Simulation summary

VIrPd2 in Amm2, 193Ir Mössbauer spectrum by r²SCAN → isomer shift against Ir metal (Ir) 0.70 mm/s
Mo3WTa in I4mm, tetragonal by r²SCAN → resistivity at 300 K 4.6 μΩ cm
AuYEuTe3 in Cmcm, orthorhombic by r2SCAN+rVV10 → hole mass (along a) 2.8 m_e, hole mass (along c) 17 m_e, hole mass (along b) 33 m_e
Al7Ga4Ca3 in C2/m, monoclinic by r²SCAN → bulk modulus 64 GPa